We ran r2SCAN on MgBe$_2$As$_2$ [P$\bar{3}$m1] and found that its electronic permittivity is 9.40, its ionic permittivity is 8.48, its refractive index is 3.07, its birefringence is 0.017, its reflectance below the gap is 0.258 and its electronic polarisability is 14.0 Å³ per formula unit.